First-principles data

compound  symmetry  method  result
BiMg₂VO₆  Cmcm, no. 63  r²SCAN + spin-orbit coupling  spin splitting ΔEVB 0.00 meV; linear spin-splitting coefficient for holes 0.00 eV Å; SOC-induced conduction-band spin splitting 0.00 meV; spin-splitting coefficient α for conduction electrons 0.00 eV Å
Sr₂PdHfO₆  Fm3̄m, no. 225  r²SCAN + spin-orbit coupling  spin splitting ΔEVB 0.00 meV; linear spin-splitting coefficient for holes 0.00 eV Å; SOC-induced conduction-band spin splitting 0.00 meV; spin-splitting coefficient α for conduction electrons 0.00 eV Å
BaSnB₁₂  Fm3̄m, no. 225  r²SCAN + spin-orbit coupling  spin splitting ΔEVB 0.00 meV; linear spin-splitting coefficient for holes 0.00 eV Å; SOC-induced conduction-band spin splitting 0.00 meV; spin-splitting coefficient α for conduction electrons 0.00 eV Å
Ba₆N₃I₂Cl  P3̄m1, no. 164  r²SCAN + spin-orbit coupling  spin splitting ΔEVB 0.00 meV; linear spin-splitting coefficient for holes 0.00 eV Å; SOC-induced conduction-band spin splitting 0.00 meV; spin-splitting coefficient α for conduction electrons 0.00 eV Å
NaAg₂Br₃  I4/mmm, no. 139  r²SCAN + spin-orbit coupling  spin splitting ΔEVB 0.00 meV; linear spin-splitting coefficient for holes 0.00 eV Å; SOC-induced conduction-band spin splitting 0.00 meV; spin-splitting coefficient α for conduction electrons 0.00 eV Å
wurtzstannite Cu₂ZnGeS₄  -  r²SCAN + spin-orbit coupling  spin splitting ΔEVB 1 meV; SOC-induced conduction-band spin splitting 0.00 meV; spin-splitting coefficient α for conduction electrons 0.05 eV Å
C₁₃H₁₈BF₄NO₂  P2₁, no. 4  r²SCAN + spin-orbit coupling  spin splitting ΔEVB 0.00 meV; SOC-induced conduction-band spin splitting 0.00 meV
CaSeO₄  Cmcm, no. 63  r²SCAN + spin-orbit coupling  spin splitting ΔEVB 0.00 meV; linear spin-splitting coefficient for holes 0.00 eV Å; SOC-induced conduction-band spin splitting 0.00 meV; spin-splitting coefficient α for conduction electrons 0.00 eV Å